Simulation summary

* CuMnPTi (space group I41/amd, No. 141): DFT-PBE (remark: another spin order may be lower) magnetic moment 2.48 μB/formula unit
* rhombohedral La2MnNiO6: DFT-r2SCAN net moment 5.0 μB per formula unit
* lutetium fluoride (space group Pnma, No. 62): DFT-r2SCAN magnetic moment per formula unit 0.00 μB
* manganese(III) arsenate (space group I41md, No. 109): DFT-r2SCAN total spin moment per formula unit 3.94 μB